First-principles data

r²SCAN predicts that Mn6Ni16P7 (space group #225) has a shortest Ni–P distance of 2.21 Å and a shortest Mn–Ni distance of 2.56 Å.

r2SCAN+rVV10 predicts that MnGaSn2S5 (space group #36) has a shortest Ga–S distance of 2.26 Å, a shortest Mn–S distance of 2.41 Å and a shortest Sn–S distance of 2.60 Å.

r²SCAN gives V3P2 (space group P4/m) a shortest V–P distance of 2.31 Å.

r²SCAN gives Ca2PdIn6 (space group #164) a shortest Pd–In distance of 2.75 Å and a shortest Ca–In distance of 3.36 Å.

r2SCAN+rVV10 gives Sr2HgO2I2 (space group #12) a shortest Hg–O distance of 2.02 Å, a shortest Sr–O distance of 2.44 Å and a shortest Hg–I distance of 3.42 Å.

r²SCAN gives Mg8PdSn2 (space group Immm) a shortest Mg–Pd distance of 2.60 Å, a shortest Mg–Sn distance of 3.01 Å and a smallest magnesium–magnesium separation d_min of 3.02 Å.

r²SCAN predicts that ScPtCu (space group #63) has a smallest copper–copper separation d_min of 2.66 Å and a shortest Sc–Pt distance of 2.66 Å.

r2SCAN+rVV10 predicts that CaCuMnTe3 (space group #11) has a shortest Cu–Te distance of 2.63 Å, a shortest Mn–Te distance of 2.78 Å and a shortest Ca–Te distance of 3.17 Å.

r2SCAN+rVV10 gives NbAt2Cl2 (space group #71) a shortest Nb–Cl distance of 2.34 Å and a shortest Nb–At distance of 2.84 Å.

r²SCAN gives Hf4GaC2Sb (space group P-6m2) a shortest Hf–C distance of 2.28 Å, a shortest Hf–Ga distance of 2.93 Å and a shortest Hf–Sb distance of 2.99 Å.

r2SCAN+rVV10 predicts that Cs2KAlBi2 (space group #72) has a shortest Al–Bi distance of 2.85 Å, a shortest K–Bi distance of 3.50 Å and a shortest Cs–Bi distance of 3.79 Å.

r²SCAN predicts that Ti5TaRh4 (space group P4/mmm) has a shortest Ti–Rh distance of 2.66 Å and a shortest Ti–Ta distance of 2.80 Å.